First-principles data

We ran r2SCAN with HSE06 band edges on Mg_Lu in LuNbO₄ (lutetium niobate) (#13) (remark: further charges may be stable) and found that its ε(3+/0) − Ev is 0.72 eV, its Ec − ε(3+/0) is 4.25 eV, its ε(0/1−) − Ev is 0.75 eV and its Ec − ε(0/1−) is 4.22 eV.
We ran PBE0 on Sr_Hf–Mg_Hf in monoclinic hafnium oxide (#14) (remark: the host may rearrange around Mg_Hf–Sr_Hf(0); the host may rearrange around Mg_Hf–Sr_Hf(-2)) and found that its ε(0/2−) − Ev is 1.58 eV.
We ran r2SCAN+rVV10 with HSE06 band edges on Mg_Ga in InGa₂Sb₃ (#9) (position 4a, x/a = 0.5, y/b = 0.25, z/c = 1.0) and found that its ε(0/1−) − Ev is 0.01 eV and its Ec − ε(0/1−) is 0.63 eV.
When Si_Ga in CuGa₃As₂Se₂ (#115) (Wyckoff 1d, x = 0, y = 0, z = 0.5) is calculated with r2SCAN with HSE06 band edges, the ε(1+/0) − Ev is 0.96 eV and the Ec − ε(1+/0) is 0.01 eV.
We ran DD-RSH-CAM on N_O in NaPO₃NH₃ (monosodium phosphoramidate) (#173) and found that its ε(1+/0) − Ev is 3.78 eV, its Ec − ε(1+/0) is 6.21 eV, its ε(0/1−) − Ev is 4.23 eV and its Ec − ε(0/1−) is 5.75 eV.
When V_Zn in ZnGa₂S₄ (zinc thiogallate) (#111) is calculated with HSE (remark: further charges may be stable), the ε(2+/0) − Ev is 0.92 eV, the Ec − ε(2+/0) is 2.26 eV, the ε(0/2−) − Ev is 1.56 eV and the Ec − ε(0/2−) is 1.62 eV.
We ran HSE on Ga_Ge in alpha-cristobalite germanium dioxide and found that its ε(0/1−) − Ev is 1.60 eV and its Ec − ε(0/1−) is 3.85 eV.
When Al_Si in K₆Si₂O₇ (#14) is calculated with HSE (remark: further charges may be stable), the ε(0/1−) − Ev is 1.47 eV and the Ec − ε(0/1−) is 3.79 eV.
When V_Ga in BaGaAlTe₄ (#125) is calculated with r2SCAN+rVV10 with HSE06 band edges (remark: further charges may be stable), the ε(2+/1+) − Ev is 0.33 eV, the Ec − ε(2+/1+) is 1.34 eV, the ε(1+/1−) − Ev is 0.74 eV and the Ec − ε(1+/1−) is 0.93 eV.
We ran PBE0 on V_Zr–Ti_Zr in monoclinic zirconia (#14) (remark: the host may rearrange around Ti_Zr–v_Zr(0); the host may rearrange around Ti_Zr–v_Zr(-2); Ti_Zr–v_Zr can rearrange into a lower defect) and found that its ε(0/2−) − Ev is 2.31 eV.
When Te on Sb's site in KSb (P21/c) (site 4e at 0.32 0.6 0.29) is calculated with r2SCAN+rVV10 with HSE06 band edges, the ε(1+/0) − Ev is 0.55 eV, the Ec − ε(1+/0) is 0.68 eV, the ε(0/1−) − Ev is 0.92 eV and the Ec − ε(0/1−) is 0.31 eV.
We ran HSE on N_O in MoO₃ (molybdenum trioxide) (#33) (position 4a, x/a = 0.25, y/b = 0.27, z/c = 0.04) and found that its ε(3+/2+) − Ev is 1.74 eV and its Ec − ε(3+/2+) is 1.34 eV.
When Cd_S in Cd₃O₂S (#9) is calculated with DD-RSH-CAM, the ε(2+/1+) − Ev is 1.53 eV, the Ec − ε(2+/1+) is 0.05 eV, the ε(1+/0) − Ev is 1.56 eV and the Ec − ε(1+/0) is 0.01 eV.
When interstitial Si in Ag2SiSe3 (P21/c) is calculated with r2SCAN with HSE06 band edges (remark: further charges may be stable), the ε(2+/0) − Ev is 0.58 eV, the Ec − ε(2+/0) is 1.10 eV, the ε(0/1−) − Ev is 1.46 eV and the Ec − ε(0/1−) is 0.22 eV.
When K on Ba's site in Ba2NdSbO6 (R-3) is calculated with HSE (remark: further charges may be stable; 4f levels left out), the ε(1+/1−) − Ev is 0.57 eV and the Ec − ε(1+/1−) is 5.16 eV.
When Znᵢ in leiteite zinc metaarsenite is calculated with HSE (remark: further charges may be stable), the ε(2+/0) − Ev is 2.90 eV and the Ec − ε(2+/0) is 1.94 eV.
We ran HSE on Te on As's site in Hf2RhIrAs2 (Pm) (site 1b at 0.12 0.5 0.88) and found that its ε(1+/0) − Ev is 0.56 eV and its Ec − ε(1+/0) is 0.00 eV.
When V_S in YCuS₂ (#62) (4c (0.3, 0.25, 0.26)) is calculated with DD-RSH-CAM (remark: further charges may be stable), the ε(2+/1+) − Ev is 1.64 eV, the Ec − ε(2+/1+) is 1.46 eV, the ε(1+/0) − Ev is 1.65 eV and the Ec − ε(1+/0) is 1.45 eV.
We ran r2SCAN+rVV10 with HSE06 band edges on O_Cl in AcCl₃ (actinium chloride) (#176) and found that its ε(2+/1+) − Ev is 0.19 eV, its Ec − ε(2+/1+) is 6.18 eV, its ε(1+/0) − Ev is 1.43 eV, its Ec − ε(1+/0) is 4.94 eV, its ε(0/1−) − Ev is 1.70 eV and its Ec − ε(0/1−) is 4.67 eV.
We ran r2SCAN with HSE06 band edges on La_Ca in Li₄Ca(BO₃)₂ (#58) (remark: further charges may be stable) and found that its ε(1+/1−) − Ev is 5.73 eV and its Ec − ε(1+/1−) is 0.95 eV.
When Br_S in Al₄(P₂S₆)₃ (#5) (4c (0.08, 0.02, 0.76)) is calculated with HSE, the ε(1+/0) − Ev is 1.97 eV, the Ec − ε(1+/0) is 1.24 eV, the ε(0/1−) − Ev is 1.97 eV and the Ec − ε(0/1−) is 1.24 eV.
When Co_Mg in MgZnTe₂ (#115) is calculated with r2SCAN+rVV10 with HSE06 band edges (remark: further charges may be stable), the ε(0/1−) − Ev is 1.84 eV and the Ec − ε(0/1−) is 0.70 eV.
We ran HSE on V_Cd in C₁₂H₁₂CdCl₂N₂O₂ (#2) (remark: further charges may be stable) and found that its ε(2+/0) − Ev is 1.02 eV, its Ec − ε(2+/0) is 2.62 eV, its ε(0/2−) − Ev is 2.25 eV and its Ec − ε(0/2−) is 1.39 eV.
When Ba on Li's site in LiBa2ReN4 (P21/m) is calculated with HSE, the ε(1+/0) − Ev is 2.77 eV and the Ec − ε(1+/0) is 0.05 eV.